Computed values

Compound	Symmetry	Theory	Result
RbGd₂AgS₄	Cmcm, #63	r2SCAN+rVV10	Gd-site V_zz 4.13 ×10²¹ V/m²; η of the EFG at Gd 0.01; modulus of the gadolinium nuclear quadrupole coupling e²Qq/h 127 MHz; highest nuclear quadrupole resonance frequency of gadolinium 63.5 MHz
LiSe	Immm, #71	DFT (r2SCAN)	ΔH_f -0.99 eV atom⁻¹
Ta2VSe2S4	Cm	r2SCAN+rVV10	E_hull 30 meV atom⁻¹; crystal binding energy relative to isolated atoms 5.46 eV atom⁻¹; ρ_calc 6.39 g/cm3; formation energy per atom including spin-orbit coupling -1.088 eV atom⁻¹
YRhIrGe₂	I4̄m2, #119	DFT (r2SCAN)	Y 4d partial density of states at the Fermi level per eV per Y atom 0.61; Rh 4d partial density of states at the Fermi level per eV per Rh atom 0.36; Ir 5d partial density of states at the Fermi level per eV per Ir atom 0.37; Ge 4s partial density of states at the Fermi level per eV per Ge atom 0.024; Ge 4p partial density of states at the Fermi level per eV per Ge atom 0.20